1. K₆TeO₆ in R-3: HSE06 hybrid DFT calculated smallest valence-to-conduction band separation at the same k-point 3.38 eV, calculated fundamental gap including spin–orbit effects 3.36 eV, calculated lowest direct bandgap including spin-orbit interaction 3.37 eV
2. sodium wolframate (Na₂WO₄) in I-42m: HSE06 hybrid DFT calculated bandgap energy 6.25 eV
3. Nb₂PtN in Cmcm: r2SCAN meta-GGA imaginary part of the interband dielectric function at 3 eV 20, imaginary part of the interband dielectric function at 5 eV 10
4. GaTeF in Pm, Co atom occupying a Ga lattice site (Co_Ga), site 1b at 0.14 0.5 0.52: r2SCAN+rVV10 with HSE06 band edges number of unpaired electrons (q = +1) 1, number of unpaired electrons (q = -1) 3, number of unpaired electrons (q = -2) 2
5. Ti₅CuZn₄ in Pmma: r2SCAN meta-GGA (remark: metallic, and in good metals electrons carry most of the heat) Pugh ratio (K/G) 2.50, compressional wave velocity 5.38 km s⁻¹, transverse elastic wave velocity vt 2.75 km s⁻¹, mean sound speed 3.08 km s⁻¹, Debye temp. 370 K, κ_min 0.98 W/m-K
6. (0 1 0)-oriented MgCoSi₂ surface in Cmcm: RPBE RPBE molecular adsorption energy of NH₃ -0.88 eV
7. In₃GaAl₂N₆ in P3m1, +2.4% biaxial strain in the (0001) plane: optPBE-vdW total energy per atom referenced to zero strain 13.22 meV/atom, average in-plane stress (tensile positive) 6.389 GPa
8. Fe₂AuAl₃ in P4/mmm: r2SCAN meta-GGA (remark: With all its spins parallel, the crystal lies 40 meV per spin above this order in r2SCAN, which is far less than in the model. So its spins don't follow the model, and none of these values can be relied on) Néel point 690 K, T_ord (mean field) 990 K, Weiss temperature -855 K, bandwidth of the spin-wave dispersion 425 meV, largest spin-wave velocity 120 km s⁻¹
9. Ga3AlN4 in P-43m, holes: r2SCAN with spin–orbit coupling thermoelectric power at 300 K and a carrier density of 1e+18 cm⁻³ 676 uV/K, thermoelectric power at 300 K and a carrier density of 1e+19 cm⁻³ 478 uV/K, thermoelectric power at 300 K and a carrier density of 1e+20 cm⁻³ 282 uV/K, thermoelectric power at 300 K and a carrier density of 1e+21 cm⁻³ 105 uV/K
10. Ag₅TiS₄ in P-1: r2SCAN+rVV10 formation energy per atom -0.42 eV/atom
11. Rb₃YF₆ in Fm-3m: r2SCAN meta-GGA nearest-neighbour Y–F distance 2.16 Å, nearest-neighbour Rb–F distance 2.63 Å
12. Ti₂NiGa in P4/mmm: r2SCAN meta-GGA unscreened Drude ħω_p 3.84 eV, smallest principal value of unscreened ħω_p 2.70 eV, lowest plasmon excitation energy 15.28 eV, solar absorptance of an opaque sample 44 %, luminous transmittance T_lum for a 10 nm thin film 21 %, width of the hyperbolic region 0.00 eV
13. Zn₂V₃O₈ in C2/m: r2SCAN+U shifted to the HSE06 gap long-wavelength limit of the optical refractive index n∞ 2.30, ε∞ 5.28, real part of the complex refractive index at 589 nm 2.43, long-wavelength birefringence 0.348, Δn at 589 nm 0.443, energy at which direct absorption first reaches 1 per micrometre 2.65 eV
14. cadmium diarsenide (CdAs₂) in I4₁22, positive charge carriers (holes): HSE06 with spin–orbit coupling thermoelectric power at 900 K and a carrier density of 1e+18 cm⁻³ 580 uV/K, thermoelectric power at 900 K and a carrier density of 1e+19 cm⁻³ 482 uV/K, thermoelectric power at 900 K and a carrier density of 1e+20 cm⁻³ 288 uV/K, thermoelectric power at 900 K and a carrier density of 1e+21 cm⁻³ 112 uV/K
15. Ba₂RhZn in P2₁/m: r2SCAN meta-GGA color coordinate L* 75, CIE a* 2, b* value -6, metric chroma C*ab 6
16. Fe3Ni2 in P4/mmm, +1.6% uniaxial strain along [100]: MACE-MPA-0 (machine-learned potential) atomic volume 11.6 Å³/atom
17. V₂Mo₆Cr in P-3m1: r2SCAN meta-GGA ħω_p 6.44 eV, RMS Fermi velocity 6.58 ×10⁵ m/s, ρλ 8.35 ×10⁻¹⁶ Ω m², minimum plasma frequency 6.21 eV, maximum plasma frequency 6.55 eV, figure of merit ρλ along the optimal transport axis 8.11 ×10⁻¹⁶ Ω m²
18. Sb₄Si₂Te₃ in P-3m1: r2SCAN+D4 incompressibility 28 GPa
19. BiN in Fm-3m: r2SCAN meta-GGA magnetic moment 0.00 μB/atom
20. monolayer PbFI stacked on monolayer BiClTe: r2SCAN+rVV10 with HSE06 band edges (remark: this method failed a lab check: barrier for holes) VBM of BiClTe relative to PbFI 1.025 eV
21. NaSrMnBr₅ in C2/c: r2SCAN+U+rVV10 nearest-neighbour Mn–Br distance 2.51 Å, nearest-neighbour Na–Br distance 2.90 Å, nearest-neighbour Sr–Br distance 2.97 Å
22. AgNiNpO₆ in P-31c: r2SCAN+U nearest-neighbour Ni–O distance 1.99 Å, nearest-neighbour Np–O distance 2.01 Å, nearest-neighbour Ag–O distance 2.22 Å
23. La₃IrPd₂Sn₃ in P-62m: r2SCAN meta-GGA ρ × λ (worst axis) 41.2 ×10⁻¹⁶ Ω m²
24. Mn₂Co₂NiPtGa₂ in P-4m2: r2SCAN meta-GGA manganese 3d occupation number per atom 5.7, mean energy of the filled manganese 3d states measured from the Fermi level -2.53 eV, cobalt 3d occupation number per atom 7.9, mean energy of the filled cobalt 3d states measured from the Fermi level -1.93 eV, nickel 3d occupation number per atom 8.8, mean energy of the filled nickel 3d states measured from the Fermi level -2.31 eV
25. Sr₂Pt₇ZnP₃ in I-4m2: r2SCAN meta-GGA intensity reflection coefficient at 450 nm 48 %, intensity reflection coefficient at 550 nm 53 %, intensity reflection coefficient at 633 nm 55 %, intensity reflection coefficient at 650 nm 56 %
26. V5Ge2Si in I4/mcm: r2SCAN meta-GGA partial DOS of V 3d states at EF per eV and V atom 0.65, partial DOS of Ge 4s states at EF per eV and Ge atom 0.005, partial DOS of Ge 4p states at EF per eV and Ge atom 0.074, partial DOS of Si 3p states at EF per eV and Si atom 0.054
27. Y3Ni4Si4 in Immm: r2SCAN meta-GGA wavelength of the dip in R(λ) 420 nm, reflectivity at the bottom of the spectral dip 30 %
28. GaPOS₃ in P1: r2SCAN meta-GGA C24 0.2 GPa, C25 -0.4 GPa, C26 -2.7 GPa, C34 -5.7 GPa, C35 -4.5 GPa, C36 2.6 GPa
29. NaNi₂Si₂ in I4/mmm: r2SCAN meta-GGA theoretical density 4.50 g/cm³, E_coh per atom 4.24 eV/atom, electronic density of states at the Fermi level N(EF) 0.501 per eV per atom
30. tetrasulphur dinitride (S₄N₂) in P4₂nm: HSE06 with spin-orbit coupling where it matters electron effective mass m* 1.47 m_0
31. Rb2TcI4Cl2 in C2/m: HSE06 hybrid DFT calculated bandgap energy 1.93 eV
32. SrLa5Ag6, (010) film, about 8 Å thick ({110} on the underlying cubic axes), with Cu for the outermost Ag: vdW-DF-cx calculated bandgap energy 0.00 eV